Compound, Space group, System, Method, Remark, Result
triclinic C8HCsN4O2, "P-1, triclinic", electron transport, HSE06 + spin-orbit coupling, "The electrons are so heavy that they may hop rather than move in bands, which the calculation assumes", Seebeck coefficient at 600 K and a carrier concentration of 1e+18 cm⁻³ -769 uV/K; Seebeck coefficient at 600 K and a carrier concentration of 1e+19 cm⁻³ -570 uV/K; Seebeck coefficient at 600 K and a carrier concentration of 1e+20 cm⁻³ -372 uV/K; Seebeck coefficient at 600 K and a carrier concentration of 1e+21 cm⁻³ -173 uV/K
BaZn(CO3)2, R-3, holes, HSE06 + spin-orbit coupling, "The holes are so heavy that they may hop rather than move in bands, which the calculation assumes", Seebeck coefficient at 600 K and a carrier concentration of 1e+18 cm⁻³ 887 uV/K; Seebeck coefficient at 600 K and a carrier concentration of 1e+19 cm⁻³ 689 uV/K; Seebeck coefficient at 600 K and a carrier concentration of 1e+20 cm⁻³ 490 uV/K; Seebeck coefficient at 600 K and a carrier concentration of 1e+21 cm⁻³ 291 uV/K
orthorhombic Ba3SiS5, "Pnma, orthorhombic", electron transport, HSE06 + spin-orbit coupling, -, Seebeck coefficient at 600 K and a carrier concentration of 1e+18 cm⁻³ -635 uV/K; Seebeck coefficient at 600 K and a carrier concentration of 1e+19 cm⁻³ -438 uV/K; Seebeck coefficient at 600 K and a carrier concentration of 1e+20 cm⁻³ -253 uV/K; Seebeck coefficient at 600 K and a carrier concentration of 1e+21 cm⁻³ -103 uV/K
rhombohedral ZnAlAsS, "R3m, rhombohedral", hole carriers, HSE06 + spin-orbit coupling, -, Seebeck coefficient at 600 K and a carrier concentration of 1e+18 cm⁻³ 549 uV/K; Seebeck coefficient at 600 K and a carrier concentration of 1e+19 cm⁻³ 355 uV/K; Seebeck coefficient at 600 K and a carrier concentration of 1e+20 cm⁻³ 189 uV/K; Seebeck coefficient at 600 K and a carrier concentration of 1e+21 cm⁻³ 78 uV/K
rhombohedral Zn3InGaO6, "R3m, rhombohedral", hole carriers, r²SCAN + spin-orbit coupling, -, Seebeck coefficient at 600 K and a carrier concentration of 1e+18 cm⁻³ 696 uV/K; Seebeck coefficient at 600 K and a carrier concentration of 1e+19 cm⁻³ 498 uV/K; Seebeck coefficient at 600 K and a carrier concentration of 1e+20 cm⁻³ 300 uV/K; Seebeck coefficient at 600 K and a carrier concentration of 1e+21 cm⁻³ 110 uV/K
CsAgCl2, Cmcm, electrons, HSE06 + spin-orbit coupling, -, Seebeck coefficient at 600 K and a carrier concentration of 1e+18 cm⁻³ -464 uV/K; Seebeck coefficient at 600 K and a carrier concentration of 1e+19 cm⁻³ -270 uV/K; Seebeck coefficient at 600 K and a carrier concentration of 1e+20 cm⁻³ -104 uV/K
monoclinic magnesium tetrachloroaluminate, "C2/c, monoclinic", electron transport, r²SCAN + spin-orbit coupling, -, Seebeck coefficient at 600 K and a carrier concentration of 1e+18 cm⁻³ -488 uV/K; Seebeck coefficient at 600 K and a carrier concentration of 1e+19 cm⁻³ -292 uV/K; Seebeck coefficient at 600 K and a carrier concentration of 1e+20 cm⁻³ -121 uV/K
rhombohedral SiAs2Te4, "R-3m, rhombohedral", hole carriers, HSE06 + spin-orbit coupling, -, Seebeck coefficient at 600 K and a carrier concentration of 1e+20 cm⁻³ 159 uV/K; Seebeck coefficient at 600 K and a carrier concentration of 1e+21 cm⁻³ 65 uV/K
orthorhombic TiPdGe, "Pnma, orthorhombic", electron transport, HSE06 + spin-orbit coupling, -, Seebeck coefficient at 600 K and a carrier concentration of 1e+18 cm⁻³ 11 uV/K; Seebeck coefficient at 600 K and a carrier concentration of 1e+19 cm⁻³ 9 uV/K; Seebeck coefficient at 600 K and a carrier concentration of 1e+20 cm⁻³ -16 uV/K; Seebeck coefficient at 600 K and a carrier concentration of 1e+21 cm⁻³ -53 uV/K
orthorhombic AgHgSBr, "Pmma, orthorhombic", hole carriers, HSE06 + spin-orbit coupling, -, Seebeck coefficient at 600 K and a carrier concentration of 1e+18 cm⁻³ 762 uV/K; Seebeck coefficient at 600 K and a carrier concentration of 1e+19 cm⁻³ 564 uV/K; Seebeck coefficient at 600 K and a carrier concentration of 1e+20 cm⁻³ 366 uV/K; Seebeck coefficient at 600 K and a carrier concentration of 1e+21 cm⁻³ 169 uV/K
tetragonal TbRuAsO, "P4/nmm, tetragonal", electron transport, r²SCAN + spin-orbit coupling, "The undoped crystal's own electrons and holes change the coefficient by 10 μV/K or more up to 10²¹ per cm³ at 300 K, up to 10²¹ at 600 K and up to 10²¹ at 900 K, and the second set's often at heavier doping and lower temperature too. Those values, of which some even have their sign reversed, hang on the overlap, and on giving electrons and holes the same relaxation time. r2SCAN can close a real gap. In the DFT code and without spin-orbit coupling, HSE06 gives these bands no gap", Seebeck coefficient at 600 K and a carrier concentration of 1e+18 cm⁻³ 9 uV/K; Seebeck coefficient at 600 K and a carrier concentration of 1e+19 cm⁻³ 9 uV/K; Seebeck coefficient at 600 K and a carrier concentration of 1e+20 cm⁻³ 9 uV/K; Seebeck coefficient at 600 K and a carrier concentration of 1e+21 cm⁻³ 9 uV/K
sellaite (magnesium fluoride), -, electron transport, r²SCAN + spin-orbit coupling, -, Seebeck coefficient at 600 K and a carrier concentration of 1e+18 cm⁻³ -503 uV/K; Seebeck coefficient at 600 K and a carrier concentration of 1e+19 cm⁻³ -307 uV/K; Seebeck coefficient at 600 K and a carrier concentration of 1e+20 cm⁻³ -131 uV/K
trigonal Hg2ZnS3, "P3m1, trigonal", electron transport, HSE06 + spin-orbit coupling, -, Seebeck coefficient at 600 K and a carrier concentration of 1e+18 cm⁻³ -304 uV/K; Seebeck coefficient at 600 K and a carrier concentration of 1e+19 cm⁻³ -133 uV/K; Seebeck coefficient at 600 K and a carrier concentration of 1e+20 cm⁻³ -43 uV/K
GaSiTe, R-3m, electrons, r²SCAN + spin-orbit coupling, "The undoped crystal's own electrons and holes change the coefficient by 10 μV/K or more up to 10¹⁸ per cm³ at 900 K, and the second set's often at heavier doping and lower temperature too. Those values hang on the gap, and on giving electrons and holes the same relaxation time. r2SCAN usually makes a gap too narrow. HSE06 gives these bands a gap of 1.08 eV", Seebeck coefficient at 600 K and a carrier concentration of 1e+18 cm⁻³ -583 uV/K; Seebeck coefficient at 600 K and a carrier concentration of 1e+19 cm⁻³ -388 uV/K; Seebeck coefficient at 600 K and a carrier concentration of 1e+20 cm⁻³ -203 uV/K; Seebeck coefficient at 600 K and a carrier concentration of 1e+21 cm⁻³ -85 uV/K
hexagonal LiDyGe, "P-62m, hexagonal", hole carriers, r²SCAN + spin-orbit coupling, "The undoped crystal's own electrons and holes change the coefficient by 10 μV/K or more up to 10²⁰ per cm³ at 300 K, up to 10²⁰ at 600 K and up to 10²¹ at 900 K, and the second set's often at heavier doping and lower temperature too. Those values, of which some even have their sign reversed, hang on the overlap, and on giving electrons and holes the same relaxation time. r2SCAN can close a real gap. In the DFT code and without spin-orbit coupling, HSE06 gives these bands no gap", Seebeck coefficient at 600 K and a carrier concentration of 1e+18 cm⁻³ -35 uV/K; Seebeck coefficient at 600 K and a carrier concentration of 1e+19 cm⁻³ -31 uV/K; Seebeck coefficient at 600 K and a carrier concentration of 1e+20 cm⁻³ 13 uV/K; Seebeck coefficient at 600 K and a carrier concentration of 1e+21 cm⁻³ 69 uV/K
tetragonal ZnBeSe2, "P-4m2, tetragonal", hole carriers, HSE06 + spin-orbit coupling, -, Seebeck coefficient at 600 K and a carrier concentration of 1e+18 cm⁻³ 565 uV/K; Seebeck coefficient at 600 K and a carrier concentration of 1e+19 cm⁻³ 372 uV/K; Seebeck coefficient at 600 K and a carrier concentration of 1e+20 cm⁻³ 204 uV/K; Seebeck coefficient at 600 K and a carrier concentration of 1e+21 cm⁻³ 85 uV/K
tetragonal gallium arsenide, "P42/mnm, tetragonal", hole carriers, r²SCAN + spin-orbit coupling, "The undoped crystal's own electrons and holes change the coefficient by 10 μV/K or more up to 10¹⁸ per cm³ at 900 K, and the second set's often at heavier doping and lower temperature too. Those values hang on the gap, and on giving electrons and holes the same relaxation time. r2SCAN usually makes a gap too narrow. HSE06 gives these bands a gap of 1.24 eV", Seebeck coefficient at 600 K and a carrier concentration of 1e+18 cm⁻³ 548 uV/K; Seebeck coefficient at 600 K and a carrier concentration of 1e+19 cm⁻³ 354 uV/K; Seebeck coefficient at 600 K and a carrier concentration of 1e+20 cm⁻³ 177 uV/K; Seebeck coefficient at 600 K and a carrier concentration of 1e+21 cm⁻³ 73 uV/K
Ba2ZnB6O12, P-1, holes, r²SCAN + spin-orbit coupling, -, Seebeck coefficient at 600 K and a carrier concentration of 1e+18 cm⁻³ 698 uV/K; Seebeck coefficient at 600 K and a carrier concentration of 1e+19 cm⁻³ 500 uV/K; Seebeck coefficient at 600 K and a carrier concentration of 1e+20 cm⁻³ 300 uV/K; Seebeck coefficient at 600 K and a carrier concentration of 1e+21 cm⁻³ 92 uV/K
BaAu2GeSe2S2, C2, holes, HSE06 + spin-orbit coupling, -, Seebeck coefficient at 600 K and a carrier concentration of 1e+18 cm⁻³ 502 uV/K; Seebeck coefficient at 600 K and a carrier concentration of 1e+19 cm⁻³ 306 uV/K; Seebeck coefficient at 600 K and a carrier concentration of 1e+20 cm⁻³ 129 uV/K
orthorhombic LiBiO2, "Ibam, orthorhombic", electron transport, r²SCAN + spin-orbit coupling, -, Seebeck coefficient at 600 K and a carrier concentration of 1e+18 cm⁻³ -637 uV/K; Seebeck coefficient at 600 K and a carrier concentration of 1e+19 cm⁻³ -439 uV/K; Seebeck coefficient at 600 K and a carrier concentration of 1e+20 cm⁻³ -243 uV/K; Seebeck coefficient at 600 K and a carrier concentration of 1e+21 cm⁻³ -72 uV/K
PuBr3-type dysprosium chloride, -, hole carriers, hybrid DFT (HSE06), -, Seebeck coefficient at 600 K and a carrier concentration of 1e+18 cm⁻³ 669 uV/K; Seebeck coefficient at 600 K and a carrier concentration of 1e+19 cm⁻³ 471 uV/K; Seebeck coefficient at 600 K and a carrier concentration of 1e+20 cm⁻³ 277 uV/K; Seebeck coefficient at 600 K and a carrier concentration of 1e+21 cm⁻³ 112 uV/K
rhombohedral MgGa2SnO6, "R3, rhombohedral", electron transport, r²SCAN + spin-orbit coupling, -, Seebeck coefficient at 600 K and a carrier concentration of 1e+18 cm⁻³ -417 uV/K; Seebeck coefficient at 600 K and a carrier concentration of 1e+19 cm⁻³ -226 uV/K; Seebeck coefficient at 600 K and a carrier concentration of 1e+20 cm⁻³ -77 uV/K
orthorhombic ordered Mg0.75Cd0.25O, "Pmmm, orthorhombic", electron transport, r²SCAN + spin-orbit coupling, -, Seebeck coefficient at 600 K and a carrier concentration of 1e+18 cm⁻³ -436 uV/K; Seebeck coefficient at 600 K and a carrier concentration of 1e+19 cm⁻³ -243 uV/K; Seebeck coefficient at 600 K and a carrier concentration of 1e+20 cm⁻³ -87 uV/K
In(NO3)3, Cc, electrons, r²SCAN + spin-orbit coupling, "The electrons are so heavy that they may hop rather than move in bands, which the calculation assumes", Seebeck coefficient at 600 K and a carrier concentration of 1e+18 cm⁻³ -782 uV/K; Seebeck coefficient at 600 K and a carrier concentration of 1e+19 cm⁻³ -583 uV/K; Seebeck coefficient at 600 K and a carrier concentration of 1e+20 cm⁻³ -384 uV/K; Seebeck coefficient at 600 K and a carrier concentration of 1e+21 cm⁻³ -182 uV/K